hybrid DFT (HSE06) run on CaGe₂VO₇ (C2, No. 5) finished: largest absolute integrated magnetization in any V atomic sphere = 0.80 Bohr magnetons
DFT (r2SCAN) run on BaMgF4 (Cmc21), Ba and Mg on each other's sites, charge: 0 (remark: ends as another defect, in which an exchanged atom lies far from the site that it was given) finished: antisite pair formation energy (nearby sites) = 2.74 eV